Computed values

At the DFT-PBEsol level, cubic Ti6Ga2O (Fm-3m) shows a softest optical mode frequency at q = 0 (negative if unstable) of 153.8 1/cm.
According to PET-MAD-S 1.6 (machine-learned potential), rhombohedral ordered Mg0.2Cd0.8S (R3m) (-3.6% (11-20) biaxial strain) has a softest optical mode frequency at q = 0 (negative if unstable) of 26.98 1/cm.
At the PET-MAD-S 1.6 (machine-learned potential) level, rhombohedral MgGa4P4S (R3m) shows a softest optical mode frequency at q = 0 (negative if unstable) of 48.30 1/cm.
According to DFT-r2SCAN, ZrNbMo (P3m1) has a softest optical mode frequency at q = 0 (negative if unstable) of 152.7 1/cm, a 300 K lattice-scattering resistivity in the basal plane of 27.06 uOhm cm, a c-axis resistivity due to electron-phonon scattering at 300 K of 19.07 uOhm cm, a λep of 0.808 and an electronic MFP λe (T = 300 K) of 3.968 nm.
At the PET-OMat-S (machine-learned potential) level, trigonal Ge3SeTe2 (P3m1) shows a softest optical mode frequency at q = 0 (negative if unstable) of 45.73 1/cm.
According to SevenNet-l3i5 (machine-learned potential), tetragonal MgPt2In (I4/mmm) (+3% (001) biaxial strain, out-of-plane dimension fixed) has a softest optical mode frequency at q = 0 (negative if unstable) of 77.03 1/cm.
According to HSE03, CsCl-type MnPd (+5.4% shear, axes [110] and [001]) (remark: not the ground state) has a softest optical mode frequency at q = 0 (negative if unstable) of 174.2 1/cm.
At the DFT-r2SCAN level, tetragonal Sc3Ru2Al (P4/mmm) shows a softest optical mode frequency at q = 0 (negative if unstable) of 112.7 1/cm.